Computed values

We ran G0W0 from HSE06 on Cr2SiO4 (Fddd) and found that its minimum direct quasiparticle gap within a single spin channel (G_0W_0, HSE06 starting point) is 4.84 eV, its CBM exchange splitting (G0W0, HSE06 starting point) is 0.00 eV, its G0W0 quasiparticle band gap with an HSE06 starting point is 4.80 eV and its valence band edge spin splitting (HSE06+G0W0) is 0.00 eV.